First-principles data

We ran DFT (r2SCAN) on NbSi2 deposited on BeTe (001) and found that its interfacial energy is 1.48 J m⁻². When PtSb on 6H-SiC(0001) is calculated with DFT (r2SCAN), the interfacial energy is 0.89 J m⁻².